Simulation summary

formula & space group & theory & result \\
\hline
Ga5P3As2 & R3m & GFN1-xTB (tight binding) & cell volume (hexagonal axes, 30 atoms) 691.0 Å³ \\
Ba$_2$CuTe$_3$ & C2/m & r²SCAN & cell volume 945.1 Å³; number of formula units Z 4 \\
InGa6Sb7 & R3m & r²SCAN & cell volume (hexagonal axes, Z = 3) 1250 Å³; volume per atom 29.76 Å³ \\
Hf$_2$Si$_4$C$_3$Ge$_3$ & P3m1 & rev-vdW-DF2 & cell volume (12 atoms) 194.8 Å³ \\